Calculations on ScSiTeSe2 [No. 2] with the study of doping limits (r²SCAN+rVV10, against HSE06's band edges) yield a p-type Fermi-level pinning energy above the valence-band maximum of 0.21 eV and an E_CBM − E_pin for n-type doping of -0.24 eV.